First-principles data

1. rock-salt tantalum carbide: DFT (PBE) conventional cell volume (8 atoms) 88.42 Å³, volume per atom 11.05 Å³
2. Pd6Se (R-3m): PET-OMat-S (machine-learned potential) conventional cell volume (hexagonal axes, Z = 3) 328.7 Å³, volume per atom 15.65 Å³
3. SnPbSeTe (C2): r2SCAN+rVV10+SOC conventional cell volume (Z = 4) 494.6 Å³
4. La2SbAs2 (P4/nmm): r2SCAN meta-GGA conventional cell volume (10 atoms) 284.3 Å³
5. normal spinel Mg2SnO4 (Fd-3m): TPSS conventional cell volume 644.0 Å³, number of formula units Z 8, volume per atom 11.50 Å³
6. Mn<sub>11</sub>Pd<sub>21</sub> intermetallic (P4/mmm): DFT (PBEsol) conventional cell volume (Z = 1) 452.8 Å³, volume per atom 14.15 Å³
7. SrCr3Ga5 (P4/nmm): r2SCAN meta-GGA conventional cell volume 326.0 Å³, number of formula units Z 2
8. potassium sodium lithium sulfide KNaLi<sub>2</sub>S<sub>2</sub> (P4mm): PET-MAD-S 1.6 (machine-learned potential) conventional cell volume (6 atoms) 119.7 Å³
9. Fe5Pt4Co (P4/mmm): r2SCAN meta-GGA conventional cell volume (10 atoms) 134.4 Å³, volume per atom 13.44 Å³
10. Sc<sub>3</sub>P<sub>2</sub>Se (Immm): r2SCAN meta-GGA conventional cell volume (Z = 2) 231.2 Å³
11. MgCdInGa<sub>3</sub>O<sub>8</sub> (R3m): DFT (PBEsol) conventional cell volume (hexagonal axes) 486.5 Å³, number of formula units Z 3
12. calcium copper silicide Ca<sub>3</sub>Cu<sub>2</sub>Si<sub>2</sub> (Imm2): r2SCAN meta-GGA conventional cell volume 315.6 Å³, number of atoms in the cell 14, volume per atom 22.54 Å³
13. YIr(CN)<sub>4</sub> (I4/m): r2SCAN meta-GGA conventional cell volume (20 atoms) 341.4 Å³
14. barium orthothiophosphate (P-3m1): r2SCAN+rVV10 conventional cell volume (13 atoms) 329.3 Å³
15. Cs<sub>3</sub>As<sub>3</sub>P<sub>4</sub> (Cm): r2SCAN meta-GGA conventional cell volume (20 atoms) 768.6 Å³, volume per atom 38.43 Å³
16. Fe<sub>2</sub>Co<sub>3</sub>Pt<sub>3</sub> intermetallic (R-3m): DFT (PBEsol) conventional cell volume (hexagonal axes, 24 atoms) 303.6 Å³
17. cesium strontium bromide (Cm): LAK conventional cell volume 425.1 Å³, number of atoms in the cell 10
18. BiSc<sub>2</sub>TeO<sub>8</sub> (Cmmm): r2SCAN meta-GGA conventional cell volume (24 atoms) 302.6 Å³
19. cubic boron arsenide (F-43m): RPBE conventional cell volume (Z = 4) 113.5 Å³, volume per atom 14.18 Å³
20. La5Rh15B4 (P4/mmm): r2SCAN meta-GGA conventional cell volume 378.0 Å³, number of formula units Z 1
21. lithium metathioborate (I-42d): PET-OMAD-S (machine-learned potential) conventional cell volume 231.7 Å³, number of atoms in the cell 16
22. C<sub>18</sub>H<sub>8</sub>N<sub>4</sub>O<sub>2</sub> (C2/m): r2SCAN+D3(BJ)-ATM conventional cell volume 619.3 Å³, number of atoms in the cell 64
23. Zn<sub>15</sub>SnGe<sub>16</sub>O<sub>48</sub> (R3): r2SCANh conventional cell volume (hexagonal axes) 2390 Å³, number of atoms in the cell 240, volume per atom 9.960 Å³
24. beta-NiGa: r2SCAN meta-GGA conventional cell volume (Z = 1) 23.84 Å³